Calculated properties

We ran r2SCAN+rVV10 shifted to the HSE06 gap on BaCuPuTe3 (Cmcm) and found that its calculated onset above band gap is 0.18 eV, its onset of direct absorption at 10 per μm is 1.52 eV, its direct absorption at 589 nm is 9.3 per μm and its efficiency of an ideal solar cell 0.5 μm thick by direct absorption is 27.4 %.
When K4U3NbO12 (Im-3m, cubic) is calculated with r2SCAN+U, the largest spin moment within a sphere is 0.91 μB.